{"compound": "Fe2P3Se", "space_group": "#6", "method": "r2SCAN", "single-crystal elastic constant C44 [GPa]": 105, "single-crystal elastic constant C55 [GPa]": 172, "single-crystal elastic constant C66 [GPa]": 171, "single-crystal elastic constant C15 [GPa]": -9.1, "single-crystal elastic constant C25 [GPa]": -3.6, "single-crystal elastic constant C35 [GPa]": -6.3}
{"compound": "CaLaSe2", "space_group": "#123", "method": "r2SCAN+rVV10", "single-crystal elastic constant C11 [GPa]": 113, "single-crystal elastic constant C12 [GPa]": 65.6, "single-crystal elastic constant C13 [GPa]": 18.7, "single-crystal elastic constant C33 [GPa]": 155, "single-crystal elastic constant C44 [GPa]": 24.3, "single-crystal elastic constant C66 [GPa]": 71.5}
{"compound": "Cu3(AsO4)2", "space_group": "P-1", "method": "r2SCAN", "single-crystal elastic constant C45 [GPa]": -9.9, "single-crystal elastic constant C46 [GPa]": 10.4, "single-crystal elastic constant C56 [GPa]": -17.1}
{"compound": "Y2Co2In2C", "space_group": "#12", "method": "r2SCAN", "single-crystal elastic constant C44 [GPa]": 65.7, "single-crystal elastic constant C55 [GPa]": 41.6, "single-crystal elastic constant C66 [GPa]": 37.5, "single-crystal elastic constant C15 [GPa]": 3.3, "single-crystal elastic constant C25 [GPa]": 6.7, "single-crystal elastic constant C35 [GPa]": -2.1}
{"compound": "Sr2MnAlS5", "space_group": "P1", "method": "r2SCAN", "single-crystal elastic constant C44 [GPa]": 26.0, "single-crystal elastic constant C55 [GPa]": 35.7, "single-crystal elastic constant C66 [GPa]": 29.9, "single-crystal elastic constant C14 [GPa]": 0.0, "single-crystal elastic constant C15 [GPa]": 1.8, "single-crystal elastic constant C16 [GPa]": 0.0}
{"compound": "CrMo2S4", "space_group": "#15", "method": "r2SCAN", "single-crystal elastic constant C11 [GPa]": 201, "single-crystal elastic constant C12 [GPa]": 53.3, "single-crystal elastic constant C13 [GPa]": 61.2, "single-crystal elastic constant C22 [GPa]": 214, "single-crystal elastic constant C23 [GPa]": 43.7, "single-crystal elastic constant C33 [GPa]": 137}
{"compound": "Rb2KInF6", "space_group": "#225", "method": "r2SCAN", "single-crystal elastic constant C11 [GPa]": 87.2, "single-crystal elastic constant C12 [GPa]": 14.1, "single-crystal elastic constant C44 [GPa]": 6.4}
{"compound": "Pt3Ga4", "space_group": "#12", "method": "r2SCAN", "single-crystal elastic constant C44 [GPa]": 36.9, "single-crystal elastic constant C55 [GPa]": 37.9, "single-crystal elastic constant C66 [GPa]": 27.0, "single-crystal elastic constant C15 [GPa]": -10.2, "single-crystal elastic constant C25 [GPa]": -14.5, "single-crystal elastic constant C35 [GPa]": 22.1}
{"compound": "Mn2NbV3(PO4)6", "space_group": "#1", "method": "r2SCAN+U", "single-crystal elastic constant C24 [GPa]": -5.7, "single-crystal elastic constant C25 [GPa]": 0.9, "single-crystal elastic constant C26 [GPa]": 16.0, "single-crystal elastic constant C34 [GPa]": -7.6, "single-crystal elastic constant C35 [GPa]": 9.8, "single-crystal elastic constant C36 [GPa]": 6.5}
{"compound": "In2TiO3", "space_group": "#62", "method": "r2SCAN+U", "single-crystal elastic constant C11 [GPa]": 56.3, "single-crystal elastic constant C12 [GPa]": 28.3, "single-crystal elastic constant C13 [GPa]": 15.8, "single-crystal elastic constant C22 [GPa]": 68.4, "single-crystal elastic constant C23 [GPa]": 28.1, "single-crystal elastic constant C33 [GPa]": 52.4}
{"compound": "YRu6P4", "space_group": "#187", "method": "r2SCAN", "single-crystal elastic constant C11 [GPa]": 421, "single-crystal elastic constant C12 [GPa]": 151, "single-crystal elastic constant C13 [GPa]": 183, "single-crystal elastic constant C33 [GPa]": 360, "single-crystal elastic constant C44 [GPa]": 106}
{"compound": "HfZr2Pd4As4", "space_group": "#6", "method": "r2SCAN", "single-crystal elastic constant C11 [GPa]": 175, "single-crystal elastic constant C12 [GPa]": 101, "single-crystal elastic constant C13 [GPa]": 88.8, "single-crystal elastic constant C22 [GPa]": 202, "single-crystal elastic constant C23 [GPa]": 111, "single-crystal elastic constant C33 [GPa]": 242}
{"compound": "tribarium tungstate", "space_group": "#2", "method": "r2SCAN", "single-crystal elastic constant C24 [GPa]": -5.7, "single-crystal elastic constant C25 [GPa]": -7.6, "single-crystal elastic constant C26 [GPa]": 12.5, "single-crystal elastic constant C34 [GPa]": -3.7, "single-crystal elastic constant C35 [GPa]": 5.1, "single-crystal elastic constant C36 [GPa]": 10.4}
{"compound": "Pb2SiO4", "space_group": "P-1", "method": "r2SCAN", "single-crystal elastic constant C44 [GPa]": 11.2, "single-crystal elastic constant C55 [GPa]": 10.5, "single-crystal elastic constant C66 [GPa]": 29.3, "single-crystal elastic constant C14 [GPa]": -0.7, "single-crystal elastic constant C15 [GPa]": -0.5, "single-crystal elastic constant C16 [GPa]": -9.5}
{"compound": "Mg2In3Ga4", "space_group": "#2", "method": "r2SCAN", "single-crystal elastic constant C24 [GPa]": 7.9, "single-crystal elastic constant C25 [GPa]": 2.1, "single-crystal elastic constant C26 [GPa]": -1.4, "single-crystal elastic constant C34 [GPa]": 2.9, "single-crystal elastic constant C35 [GPa]": -7.4, "single-crystal elastic constant C36 [GPa]": 0.6}
{"compound": "Ca2Pd3AuAl4", "space_group": "P-4m2", "method": "r2SCAN", "single-crystal elastic constant C11 [GPa]": 126, "single-crystal elastic constant C12 [GPa]": 59.0, "single-crystal elastic constant C13 [GPa]": 89.1, "single-crystal elastic constant C33 [GPa]": 111, "single-crystal elastic constant C44 [GPa]": 26.8, "single-crystal elastic constant C66 [GPa]": 15.7}
{"compound": "ZrTiNi2Sn2", "space_group": "#6", "method": "r2SCAN", "single-crystal elastic constant C11 [GPa]": 235, "single-crystal elastic constant C12 [GPa]": 89.8, "single-crystal elastic constant C13 [GPa]": 76.0, "single-crystal elastic constant C22 [GPa]": 236, "single-crystal elastic constant C23 [GPa]": 75.2, "single-crystal elastic constant C33 [GPa]": 250}
{"compound": "Ba2GeSi", "space_group": "Amm2", "method": "r2SCAN", "single-crystal elastic constant C44 [GPa]": 17.9, "single-crystal elastic constant C55 [GPa]": 10.3, "single-crystal elastic constant C66 [GPa]": 42.8}
{"compound": "monoclinic germanium monophosphide", "space_group": "#12", "method": "r2SCAN+rVV10", "single-crystal elastic constant C11 [GPa]": 45.2, "single-crystal elastic constant C12 [GPa]": 32.3, "single-crystal elastic constant C13 [GPa]": 17.0, "single-crystal elastic constant C22 [GPa]": 162, "single-crystal elastic constant C23 [GPa]": 14.5, "single-crystal elastic constant C33 [GPa]": 111}
{"compound": "Na2Al2Si3O10·2H2O", "space_group": "Fdd2", "method": "r2SCAN", "single-crystal elastic constant C44 [GPa]": 28.5, "single-crystal elastic constant C55 [GPa]": 27.7, "single-crystal elastic constant C66 [GPa]": 53.1}
{"compound": "Ba3TaAs3O", "space_group": "#62", "method": "r2SCAN+rVV10", "single-crystal elastic constant C11 [GPa]": 89.7, "single-crystal elastic constant C12 [GPa]": 23.1, "single-crystal elastic constant C13 [GPa]": 15.8, "single-crystal elastic constant C22 [GPa]": 91.0, "single-crystal elastic constant C23 [GPa]": 29.7, "single-crystal elastic constant C33 [GPa]": 67.2}
{"compound": "VW3Cr2B4", "space_group": "#38", "method": "r2SCAN", "single-crystal elastic constant C44 [GPa]": 235, "single-crystal elastic constant C55 [GPa]": 256, "single-crystal elastic constant C66 [GPa]": 262}
{"compound": "La2NiSn4", "space_group": "Amm2", "method": "r2SCAN", "single-crystal elastic constant C11 [GPa]": 132, "single-crystal elastic constant C12 [GPa]": 37.2, "single-crystal elastic constant C13 [GPa]": 46.3, "single-crystal elastic constant C22 [GPa]": 114, "single-crystal elastic constant C23 [GPa]": 49.5, "single-crystal elastic constant C33 [GPa]": 83.0}
{"compound": "FeW(PO4)2", "space_group": "#11", "method": "r2SCAN+U", "single-crystal elastic constant C11 [GPa]": 88.1, "single-crystal elastic constant C12 [GPa]": 23.5, "single-crystal elastic constant C13 [GPa]": 50.0, "single-crystal elastic constant C22 [GPa]": 156, "single-crystal elastic constant C23 [GPa]": 15.7, "single-crystal elastic constant C33 [GPa]": 101}